DFT-PBEsol gives the (001) surface plane of AsRhSr (space group P2₁3) (slab thickness = 6.5 Å) a surface formation energy of 1.08 J m⁻². DFT (r2SCAN) gives the (101̄1) surface plane of As₃FO₁₂Sr₅ (space group P6₃/m) (a half layer of O termination above Sr, O, a half layer of O and SrAsO) a surface formation energy of 0.75 J m⁻². MACE-MPA-0 (machine-learned potential) predicts that the (110) surface plane of Ge₃Ni₂Zr₂ (space group Cmcm) (slab thickness = 7.6 Å) has a surface formation energy of 1.71 J m⁻². DFT-PBEsol predicts that the (041) surface of Zr4N (space group Cmce) has a surface formation energy of 1.92 J m⁻². DFT (r2SCAN) predicts that the (001) surface of Zr4O5N2 (space group P1) has a surface formation energy of 1.21 J m⁻². DFT (r2SCAN) gives the (111) surface plane of Cu3Au-type Ir₃V (Ir3V termination above Ir3V) a surface formation energy of 2.75 J m⁻². r2SCAN+rVV10 predicts that the (210) surface plane of AuRb (space group F4̄3m) (remark: may be polar) has a surface formation energy of 0.07 J m⁻². DFT (r2SCAN) gives the (102) surface plane of CeHf₃O₈ (space group P1̄) a surface formation energy of 1.26 J m⁻². hybrid DFT (HSE06) gives the (100) surface plane of Au₂RhSc (space group I4̄m2) (slab thickness = 4.0 Å) (remark: doubtful: it includes the strain energy of another functional's geometry) a surface formation energy of 1.43 J m⁻². DFT (r2SCAN) gives the (110) surface of Ca2RuNbO7 (space group Ima2) (remark: may be polar) a surface formation energy of 1.23 J m⁻². DFT (r2SCAN) gives the (001) surface plane of Al₃₂AsP₃₁ (space group Pm) a surface formation energy of 0.35 J m⁻². DFT (r2SCAN) gives the (114) surface of FePt2Be (space group I4/mmm) a surface formation energy of 1.93 J m⁻². DFT (r2SCAN) gives the (102) surface plane of AgCu₂S₄Sb (space group I4̄2m) a surface formation energy of 0.35 J m⁻². DFT (r2SCAN) predicts that the (100) surface of BaIr2As2 (space group I4/mmm) (8.1 Å film) has a surface formation energy of 0.82 J m⁻². DFT (r2SCAN) predicts that the (011̄8) surface plane of B₂NZr₂ (space group R3̄m) has a surface formation energy of 2.45 J m⁻². HISS gives the (001) surface of Ba2P (space group Fd-3m) (13.1 Å film) (remark: doubtful: it includes the strain energy of another functional's geometry) a surface formation energy of 0.32 J m⁻². r2SCAN+rVV10 gives the (011̄) surface plane of C₆H₄O₄N₂·H₂O (space group P1̄) a surface formation energy of 0.20 J m⁻². DFT (r2SCAN) predicts that the (114) surface of V5SiC2 (space group I4/mcm) has a surface formation energy of 3.01 J m⁻². DFT (r2SCAN) predicts that the (100) surface plane of Be₂GeP₄Sn (space group I4̄) (slab thickness = 10.5 Å) (remark: doubtful: the cells may differ in a second way, such as a distortion that only some of them made, so their differences needn't come from the stated change) has a surface formation energy of 1.09 J m⁻². r2SCAN+rVV10 gives the (210) surface of CaCdIn4Se4S4 (space group F-43m) (remark: perhaps lowered by a distortion) a surface formation energy of 0.52 J m⁻². r2SCAN+rVV10 gives the (110) surface plane of AsCd₂ClSb₂ (space group C2/c) a surface formation energy of 0.39 J m⁻². DFT (r2SCAN) gives the (100) surface plane of Ni₄SiY (space group Cmmm) (spin-restricted) a surface formation energy of 2.13 J m⁻². DFT (r2SCAN) gives the (311) surface of Li3Nb2VO6 (space group Cmcm) (remark: may be polar) a surface formation energy of 1.95 J m⁻². DFT (r2SCAN) predicts that the (331) surface plane of La₂O₇Ti₂ pyrochlore has a surface formation energy of 1.00 J m⁻². DFT (r2SCAN) gives the (201̄) surface plane of Ga₅In₃O₁₂ (space group Cm) a surface formation energy of 0.94 J m⁻². r2SCAN+U predicts that the (10-14) surface of FeGaF6 (space group R-3) (ending in 2 F over FeGaF2) has a surface formation energy of 0.87 J m⁻². DFT (r2SCAN) predicts that the (114) surface plane of alpha-MgPd₃ (MgPd₃ termination above MgPd₃) has a surface formation energy of 1.38 J m⁻². DFT (r2SCAN) gives the (111) surface plane of AlHf₂Ti (space group I4/mmm) a surface formation energy of 2.02 J m⁻².